First-principles data

[r2SCAN+rVV10] NpF5 (C2/c): electron density of states mass = 18 m_e, effective density of conduction states at 300 K = 2e+21 per cm³, distance to the next conduction band of its spin = 0.00 eV, distance to the conduction bottom of the other spin = 0.41 eV, hole mass = 14 m_e, hole density of states mass = 11 m_e
[r2SCAN+U] InMoO4 (P21/c, monoclinic), at T = 600 K: lattice thermal conductivity (a) = 2.3 W/(m K), lattice thermal conductivity (b) = 3.5 W/(m K), lattice thermal conductivity (c) = 3.2 W/(m K)
[r2SCAN] BiZn2ScO6 (R3, rhombohedral): rms displacement along one axis at 0 K (Bi) = 0.027 Å, rms displacement along one axis at 0 K (Zn) = 0.044 Å, rms displacement along one axis at 0 K (Sc) = 0.041 Å, rms displacement along one axis at 0 K (O) = 0.056 Å
[r2SCAN] V3W2Ru (P4/mmm, tetragonal): resistivity times mean free path along worst axis = 10.3 ×10⁻¹⁶ Ω m²